Computed values

| compound | space group | theory | result |
|---|---|---|---|
| LaCaSrSbO6 | Pc, #7 | r2SCAN + SOC | spin-splitting energy ΔE (VB) 4 meV; conduction-band spin splitting Δc 0.00 meV |
| Fe2Sc2GeSiC | Cm, #8 | r2SCAN | Sc 3d partial density of states at the Fermi level per eV per Sc atom 0.48; Fe 3d partial density of states at the Fermi level per eV per Fe atom 0.50; Ge 4s partial density of states at the Fermi level per eV per Ge atom 0.013; Ge 4p partial density of states at the Fermi level per eV per Ge atom 0.23; Si 3p partial density of states at the Fermi level per eV per Si atom 0.22; C 2p partial density of states at the Fermi level per eV per C atom 0.14 |
| HfVTe4 | P2/m | r2SCAN+rVV10 | magnitude of the V spin magnetic moment with spin-orbit coupling 1.78 μ_B; spin contribution to the total magnetic moment with SOC 1.58 μB per formula unit |
| single-layer PtSe2/Bi(01-12) interface | - | r2SCAN+rVV10 | energy per unit area to separate the interface into unrelaxed slabs 0.409 J m-2; interlayer spacing at the contact 3.29 angstrom; contact work function 4.16 eV; vacuum-level shift ΔE_vac upon sheet adsorption 0.575 eV |